Task: estimate the r2SCAN result for LaIrO4 in P21/c.
Answer: distance to the convex hull 37 meV atom⁻¹, cohesion energy 5.79 eV/atom, DOS at E_F 0.25 per eV per atom, bare electronic specific heat coefficient γ 3.60 mJ/(mol K²), ρ_calc 8.24 g/cm^3 and formation energy with SOC -2.078 eV/atom

Task: estimate the PBEsol+DMFT result for tetragonal barium calcium ruthenium oxide Ba₂CaRuO₆ in #87 (remark: not the ground state).
Answer: electronic specific-heat coefficient γ 48.77 mJ/(mol K²)

Q: What does r2SCAN give for orthorhombic strontium copper oxide SrCuO₂ in #63?
A: The density at room temperature is 5.26 g/cm^3, the bulk modulus without zero-point or thermal effects is 92 GPa, the volumetric elastic modulus at 0 K is 89 GPa, the volumetric elastic modulus at room temperature is 87 GPa, the Cp at room temperature is 85.2 J/(mol K) and the specific heat (300 K) is 0.466 J/g·K.
Experiment gives SrCuO2 (Cmcm) a density of 5.32 g/cm³ (single crystal, X-ray density).

Task: estimate the r2SCAN result for θ-Al₄₅Cr₇.
Answer: distance to the convex hull 20 meV atom⁻¹, cohesion energy 3.67 eV/atom, DOS at E_F 0.27 per eV per atom, bare electronic specific heat coefficient γ 33.3 mJ/(mol K²) and ρ_calc 3.30 g/cm^3

Task: estimate the r2SCAN result for PdIn with Cu on 1 of 10 Pd sites.
Answer: ΔV/V on formation from the elements -15.0 %, formation energy relative to the pure elements -0.510 eV/atom and reaction energy for formation from competing phases 0.031 eV/atom

Q: What does PBEsol+DMFT give for tetragonal Nb-Fe-Ir compound NbFeIr₂ in #123?
A: The electronic specific-heat coefficient γ is 14.432 mJ/(mol K²).

Task: estimate the r2SCAN, harmonic, at constant volume result for BaCu3S3 in Pm-3n (element: Ba).
Answer: molar heat capacity at constant volume at 298 K (harmonic, r²SCAN) 163.1 J/(mol K)

Q: What does r2SCAN+rVV10, harmonic, at constant volume give for trigonal indium selenide In₂₅Se₂₄ in #162?
A: The molar heat capacity at constant volume at 298 K (harmonic, r²SCAN) is 1176 J/(mol K).

Q: What does r2SCAN+rVV10 give for 2H-tungsten disulphide (WS2)?
A: The C_V at 50 K is 9.9 J/(mol K), the C_V at 100 K is 26.4 J/(mol K), the C_V at 200 K is 52.2 J/(mol K), the C_V at 298 K is 63.0 J/(mol K), the C_V at 600 K is 71.7 J/(mol K) and the C_V at 1000 K is 73.5 J/(mol K).
In experiments on it, the heat capacity is 63.5 J/(mol K) (C7, 298.15 K).

Task: estimate the r2SCAN result for La2ScIn in P4/mmm.
Answer: distance to the convex hull 66 meV atom⁻¹, cohesion energy 3.89 eV/atom, DOS at E_F 0.93 per eV per atom, bare electronic specific heat coefficient γ 8.72 mJ/(mol K²) and ρ_calc 6.16 g/cm^3

Q: What does r2SCAN give for Ca4TiTa3N8 in R-3m?
A: The distance to the convex hull is 21 meV atom⁻¹, the cohesion energy is 6.20 eV/atom, the DOS at E_F is 0.29 per eV per atom, the bare electronic specific heat coefficient γ is 11.0 mJ/(mol K²), the ρ_calc is 7.52 g/cm^3 and the formation energy with SOC is -1.498 eV/atom.

Task: estimate the r2SCAN result for rhombohedral Au-Zn-In compound Au₆Zn₈In in #148.
Answer: distance to the convex hull 22 meV atom⁻¹, cohesion energy 2.51 eV/atom, DOS at E_F 0.30 per eV per atom, bare electronic specific heat coefficient γ 10.5 mJ/(mol K²), ρ_calc 11.32 g/cm^3 and formation energy with SOC -0.213 eV/atom